Computed values

Calculations on a rhombohedral YOF(0001)/trigonal CaSb2O6(11-20) heterostructure with r2SCAN+rVV10 with HSE06 band edges yield a band offset VBM(film) − VBM(substrate) of 0.638 eV and a band offset CBM(film) − CBM(substrate) of 2.49 eV. Calculations on a cubic AlAs(110)/cubic HfO2(110) heterostructure with r2SCAN+rVV10 with HSE06 band edges yield a band offset VBM(film) − VBM(substrate) of 3.18 eV and a band offset CBM(film) − CBM(substrate) of -0.270 eV. Calculations on a monoclinic As2Te3(201)/cubic GaSb(110) heterostructure with r2SCAN+rVV10 with HSE06 band edges yield a band offset VBM(film) − VBM(substrate) of -0.53 eV and a band offset CBM(film) − CBM(substrate) of -0.48 eV. With r2SCAN+rVV10 with HSE06 band edges, we obtain for a tetragonal NiSi3P4(101)/hexagonal MnTe(10-12) heterostructure a band offset VBM(film) − VBM(substrate) of -0.28 eV and a band offset CBM(film) − CBM(substrate) of -0.43 eV. Calculations on a tetragonal Si3Ge(112) [diamond structure (110)]/tetragonal InGaP2(112) [zincblende (110)] heterostructure with DFT-HSE06 (remark: not checked against measurements) yield a band offset VBM(film) − VBM(substrate) of 0.37 eV and a band offset CBM(film) − CBM(substrate) of -0.59 eV. With r2SCAN+rVV10 with HSE06 band edges, we obtain for a monoclinic LuNbO4(110)/orthorhombic SrCaSi(101) heterostructure a band offset VBM(film) − VBM(substrate) of -3.88 eV and a band offset CBM(film) − CBM(substrate) of 0.48 eV. Calculations on an antifluorite Mg2Si(110)/chalcopyrite AgAlTe2(101) heterostructure with r2SCAN+rVV10 with HSE06 band edges yield a band offset VBM(film) − VBM(substrate) of 0.64 eV and a band offset CBM(film) − CBM(substrate) of -0.79 eV. Calculations on a cubic ScPtSb(110)/orthorhombic ZrGeTe4(010) heterostructure with r2SCAN+rVV10 with HSE06 band edges yield a band offset VBM(film) − VBM(substrate) of 0.28 eV and a band offset CBM(film) − CBM(substrate) of 0.42 eV. Calculations on P-3m1 La2O2S(0001) on I-42d AgGaSe2(101) with r2SCAN+rVV10 with HSE06 band edges yield a band offset VBM(film) − VBM(substrate) of -0.32 eV and a band offset CBM(film) − CBM(substrate) of 2.37 eV. Calculations on a chalcopyrite MgGeP2(110)/tetragonal CuGaSe2(110) heterostructure with r2SCAN+rVV10 with HSE06 band edges (remark: not checked against measurements) yield a band offset VBM(film) − VBM(substrate) of -0.36 eV and a band offset CBM(film) − CBM(substrate) of 0.36 eV. With r2SCAN+rVV10 with HSE06 band edges, we obtain for a SiC(100) [F-43m]/tetragonal SrS2(001) heterostructure a band offset VBM(film) − VBM(substrate) of -0.85 eV and a band offset CBM(film) − CBM(substrate) of -1.00 eV. Calculations on a zinc-blende ZnTe(100)/orthorhombic CuSbS2(001) heterostructure with r2SCAN+rVV10 with HSE06 band edges yield a band offset VBM(film) − VBM(substrate) of 0.581 eV and a band offset CBM(film) − CBM(substrate) of 0.976 eV. Calculations on a rhombohedral SrCN2(01-12)/monoclinic Y2MoO6(010) heterostructure with r2SCAN+rVV10 with HSE06 band edges yield a band offset VBM(film) − VBM(substrate) of 1.04 eV and a band offset CBM(film) − CBM(substrate) of 2.12 eV. Calculations on I41/a CaWO4(101) on P63mc GaN(10-10) with r2SCAN+rVV10 with HSE06 band edges yield a band offset VBM(film) − VBM(substrate) of -2.02 eV and a band offset CBM(film) − CBM(substrate) of 0.366 eV. Calculations on an InSe(0001) [P63/mmc]/tetragonal Y2Ge2O7(100) heterostructure with r2SCAN+rVV10 with HSE06 band edges yield a band offset VBM(film) − VBM(substrate) of 3.64 eV and a band offset CBM(film) − CBM(substrate) of -1.07 eV. Calculations on an antiperovskite Sr3BiN(110)/orthorhombic Sb2S3(101) heterostructure with r2SCAN+rVV10 with HSE06 band edges yield a band offset VBM(film) − VBM(substrate) of 1.69 eV and a band offset CBM(film) − CBM(substrate) of 0.63 eV. Calculations on a cubic Si(110)/tetragonal ZnGeAs2(110) heterostructure with r2SCAN+rVV10 with dielectric-dependent hybrid r2SCAN band edges (remark: not checked against measurements) yield a band offset VBM(film) − VBM(substrate) of -0.32 eV and a band offset CBM(film) − CBM(substrate) of -0.19 eV. Calculations on a hexagonal CdSe(11-20)/trigonal La2O3(01-11) heterostructure, fit 2 with r2SCAN+rVV10 with HSE06 band edges yield a band offset VBM(film) − VBM(substrate) of 0.837 eV and a band offset CBM(film) − CBM(substrate) of -2.98 eV. Calculations on a stannite Cu2CdGeTe4(001)/tetragonal BaZrN2(001) heterostructure with r2SCAN+rVV10 with HSE06 band edges yield a band offset VBM(film) − VBM(substrate) of 0.106 eV and a band offset CBM(film) − CBM(substrate) of -1.35 eV. Calculations on Pnma Sr2Si(100) on R-3c LaAlO3(0001) with r2SCAN+rVV10 with HSE06 band edges yield a band offset VBM(film) − VBM(substrate) of 4.87 eV and a band offset CBM(film) − CBM(substrate) of 0.42 eV. With r2SCAN+rVV10 with HSE06 band edges, we obtain for a cubic CdSe(100)/chalcopyrite CuInTe2(001) heterostructure, fit 2 (remark: not checked against measurements) a band offset VBM(film) − VBM(substrate) of -1.09 eV and a band offset CBM(film) − CBM(substrate) of -0.53 eV. Calculations on a trigonal TiS2(0001)/InSe(0001) [P63/mmc] heterostructure with r2SCAN+rVV10 with HSE06 band edges yield a band offset VBM(film) − VBM(substrate) of -0.311 eV and a band offset CBM(film) − CBM(substrate) of -0.818 eV. With r2SCAN+rVV10 with HSE06 band edges, we obtain for a tetragonal AgInS2(101)/tetragonal AgInSe2(101) heterostructure (remark: not checked against measurements) a band offset VBM(film) − VBM(substrate) of -0.37 eV and a band offset CBM(film) − CBM(substrate) of 0.20 eV. With r2SCAN+rVV10 with HSE06 band edges, we obtain for an orthorhombic AlGaN2(100) [wurtzite (11-20)]/tetragonal AlGaAs2(112) [zincblende (110)] heterostructure a band offset VBM(film) − VBM(substrate) of -1.82 eV and a band offset CBM(film) − CBM(substrate) of 0.81 eV.